Simulation summary

Mg-Pt-Ag compound MgPtAg in C2/m, #12
functional: DFT-r2SCAN
volume of the unit cell: 195.6 Å³
number of atoms in the cell: 12